Sc5As4Se (I4/m) by DFT-PBEsol => conventional cell volume (20 atoms) 396.6 Å³, volume per atom 19.83 Å³
LiCuO4 (Amm2) by DFT-PBE => conventional cell volume 116.7 Å³, number of atoms in the cell 12, volume per atom 9.725 Å³
YMgNi (Cmcm) by DFT (r2SCAN) => cell volume V (Z = 4) 254.8 Å³, volume per atom 21.23 Å³
Co2TiAl4 (Cm) by DFT (LDA) => unit cell volume 178.7 Å³, number of atoms in the cell 14, volume per atom 12.77 Å³